BeCCo2Mo3 [Fd-3m] | r2SCAN, harmonic, at constant volume | isochoric heat capacity at 298 K from r2SCAN harmonic lattice dynamics 144.2 J/(mol K)
Cd2MgSe3 [P-3m1] | r2SCAN | frequency of the lowest Γ-point optical mode (negative values denote imaginary frequencies) 51.67 cm^-1 | direction-averaged CLTE at 300 K 20.09 ppm/°C | basal-plane linear expansion coefficient α⊥ at 300 K 20.00 ppm/°C | CTE ∥ c at 300 K 20.25 ppm/°C | Grüneisen γ(300 K) 2.300 | isobaric heat capacity at 300 K 151.02 J/(mol K)
Am2CeP3 [Immm] | r2SCAN+rVV10 | convex hull distance ΔE_hull 0.0 meV per atom | cohesive energy 4.87 eV atom⁻¹ | N(EF) 1.02 per eV per atom | unrenormalized Sommerfeld coefficient γ0 14.40 mJ/(mol K²) | volumetric mass density 8.26 g/cm3 | formation enthalpy with spin-orbit coupling -1.547 eV atom⁻¹
PTaZr [Pnma] | r2SCAN | convex hull distance ΔE_hull 0.0 meV per atom | cohesive energy 6.81 eV atom⁻¹ | N(EF) 0.45 per eV per atom | unrenormalized Sommerfeld coefficient γ0 3.15 mJ/(mol K²) | volumetric mass density 9.90 g/cm3 | formation enthalpy with spin-orbit coupling -1.134 eV atom⁻¹